We ran HSE on strontium cadmium phosphide (Sr2CdP2) (Cmc2_1) and found that its net moment per formula unit is 0.00 μB.

When NaSrSiTe (P-4) is calculated with r2SCAN+rVV10, the magnetic moment is 0.00 μB/formula unit.

We ran r2SCAN+U on LiBa2ScO4 (P4/mmm) and found that its total magnetic moment is 0.00 μB per formula unit.

When copper sulfide (CuS4) (P2) is calculated with GGA-PBE, the total magnetic moment is 0.00 μB per formula unit.

When magnesium ruthenium antimonide (MgRuSb) (F-43m) is calculated with r²SCAN, the magnetic moment is 0.00 μB per formula unit.

We ran r²SCAN on ReGe2 (I4/mmm) and found that its total magnetic moment is 0.00 μB/formula unit.

We ran r2SCAN+rVV10 on AgZn4Te4Br (Cm) and found that its magnetic moment is 0.00 μB per formula unit.

When Bi7Cu8GeS16 (Pm) is calculated with r²SCAN, the net moment per formula unit is 0.00 μB.

We ran r²SCAN on intermetallic Ni16CuGa7Al8 (Cmm2) and found that its magnetic moment is 0.00 μB per formula unit.

When Cu3GeO4 (Pmn21) is calculated with r2SCAN+rVV10 (remark: the magnetic order is undecided), the magnetic moment is 1.00 μB per formula unit.

We ran LDA on intermetallic VZn3 (P6_3/mmc) (remark: another spin order may be lower) and found that its total magnetic moment is 0.65 μB per formula unit.

When zinc beryllium selenide (ZnBeSe2) (I-42d) is calculated with r2SCAN+rVV10, the net moment per formula unit is 0.00 μB.

We ran r²SCAN on K3Na4Mn12Ga4As12Te4 (P-3m1) and found that its total spin moment is 0.00 μB per formula unit.

We ran GGA-PBE on BaSrAg2As2 (P-3m1) and found that its magnetic moment is 0.00 μB/formula unit.

We ran PBE+U on magnesium iron titanium oxide (MgFeTi2O6) (P1) and found that its magnetic moment is 0.00 μB/formula unit.

We ran r²SCAN on Fe7Co4Ga (P-1) and found that its net moment is 26.35 μB/formula unit.